Computed values

Q: What does HISS give for Ti2VMoN2 in Imm2?
A: The conventional cell volume (Z = 2) is 138.3 Å³.

Task: estimate the r2SCAN meta-GGA result for Hf8Al in I4/mmm.
Answer: unit cell volume 387.2 Å³, number of atoms in the cell 18 and volume per atom 21.51 Å³

Q: What does r2SCAN meta-GGA give for Ba$_5$Hf$_4$Se$_{13}$ in I4/mmm, no. 139?
A: The cell volume is 1285 Å³ and the number of atoms in the cell is 44.

Task: estimate the DFT (PBEsol) result for Sr$_2$PtCu in P6$_3$/mmc, no. 194.
Answer: cell volume 248.3 Å³ and number of atoms in the cell 8